## LiAcTeF2 (R3m)
DFT-HSE06 results
volume of the unit cell (hexagonal axes): 303.0 Å³
number of formula units Z: 3

## Ti₂OF₅ (I4/mmm)
DFT-r2SCAN results
volume of the unit cell (Z = 2): 230.2 Å³

## CdZnGe (Cmcm)
HISS results
remark: doubtful: the cell's symmetry or starting geometry may have kept it from a lower structure
volume of the unit cell (12 atoms): 241.4 Å³

## ThMgCo2 (Pmma)
DFT-r2SCAN results
volume of the unit cell (Z = 2): 152.8 Å³
volume per atom: 19.10 Å³

## CsRbSe₂ (Pmc2₁)
PET-OMAD-S+D3(BJ) (machine-learned potential) results
volume of the unit cell: 252.9 Å³
number of formula units Z: 2

## CaZn₇Fe₂O₁₀ (Cm)
DFT-r2SCAN results
volume of the unit cell: 494.8 Å³
number of formula units Z: 2

## LaY4Cu5 (P4/mmm)
DFT-r2SCAN results
volume of the unit cell: 214.0 Å³
number of atoms in the cell: 10

## NbO2(ClO2) (P1)
r2SCAN+rVV10 results
volume of the unit cell: 88.74 Å³
number of formula units Z: 1

## Ge₂BiGaTe₅ (P3m1)
DFT (LDA) results
volume of the unit cell (Z = 1): 242.1 Å³

## PdBr2 (C2/c)
r2SCAN+rVV10 results
volume of the unit cell (Z = 4): 321.6 Å³

## L12 Cu₃Au
BEEF-vdW results
volume of the unit cell (Z = 1): 55.88 Å³

## TlTaF₆ (R3̄)
DFT-PBEsol results
volume of the unit cell (hexagonal axes): 623.9 Å³
number of atoms in the cell: 24

## TaWC (P3m1)
DFT-r2SCAN results
volume of the unit cell: 39.26 Å³
number of atoms in the cell: 3

## Na₂HOI (Pnma)
SevenNet-l3i5 (machine-learned potential) results
volume of the unit cell (20 atoms): 504.5 Å³
volume per atom: 25.22 Å³

## SrCdOsO₄ (I4mm)
DFT-r2SCAN results
volume of the unit cell (14 atoms): 185.1 Å³

## Li₃Pt₂Au₇ (P4/mmm)
DFT-r2SCAN results
volume of the unit cell: 190.0 Å³
number of atoms in the cell: 12